First-principles data

According to DFT (r2SCAN), Pd3AgZn in C2/m has a formation energy relative to the convex hull of 16 meV per atom, an atomization energy per atom of 3.63 eV/atom, a D(EF) of 0.32 per eV per atom, a γ_band of 3.80 mJ/(mol K²) and a density of 10.9 g/cm3.
According to DFT (r2SCAN), La6In2Al in P-62m has a formation energy relative to the convex hull of 24 meV per atom, an atomization energy per atom of 3.97 eV/atom, a D(EF) of 0.74 per eV per atom, a γ_band of 15.75 mJ/(mol K²) and a density of 5.94 g/cm3.
According to r2SCAN+rVV10, LiTl2RhBr6 in P-3m1 has a constant-volume heat capacity at 50 K of 131 J/(mol K), a constant-volume heat capacity at 100 K of 191 J/(mol K), a constant-volume heat capacity at 200 K of 230 J/(mol K), a constant-volume heat capacity at 298 K of 240 J/(mol K), a constant-volume heat capacity at 600 K of 247 J/(mol K) and a constant-volume heat capacity at 1000 K of 249 J/(mol K).
At the DFT (r2SCAN) level, La2Pd4SnSi3 in P-4m2 shows a formation energy relative to the convex hull of 47 meV per atom, an atomization energy per atom of 5.04 eV/atom, a D(EF) of 0.56 per eV per atom, a γ_band of 13.2 mJ/(mol K²), a density of 7.75 g/cm3 and a ΔEf with SOC of -0.886 eV/atom.
According to DFT (r2SCAN), Cu2TaGe in P4/mmm has a formation energy relative to the convex hull of 120 meV per atom, an atomization energy per atom of 4.97 eV/atom, a D(EF) of 0.33 per eV per atom, a γ_band of 3.08 mJ/(mol K²), a density of 11.33 g/cm3 and a ΔEf with SOC of -0.060 eV/atom.
At the DFT (r2SCAN) level, Ni2In3 shows a relative formation volume ΔVf/V_elements of -11.9 %, a heat of formation of -107.5 kJ/mol and an energy above the convex hull of competing phases of -10.0 kJ/mol.
At the DFT (r2SCAN) level, BaZnV2O7 in P2_1/c shows a constant-volume heat capacity at 50 K of 50 J/(mol K), a constant-volume heat capacity at 100 K of 106 J/(mol K), a constant-volume heat capacity at 200 K of 170 J/(mol K), a constant-volume heat capacity at 298 K of 206 J/(mol K), a constant-volume heat capacity at 600 K of 250 J/(mol K) and a constant-volume heat capacity at 1000 K of 265 J/(mol K).
According to DFT (r2SCAN), Mo5NiRh6 in Immm has a formation energy relative to the convex hull of 53 meV per atom, an atomization energy per atom of 5.60 eV/atom, a D(EF) of 0.64 per eV per atom, a γ_band of 18.2 mJ/(mol K²) and a density of 11.32 g/cm3.